Q: What does r²SCAN+rVV10 give for TaCr2Se6 (C2/m)?
A: The mean Bader charge (Cr) is 1.21 e, the mean Bader charge (Ta) is 1.88 e and the mean Bader charge (Se) is -0.72 e.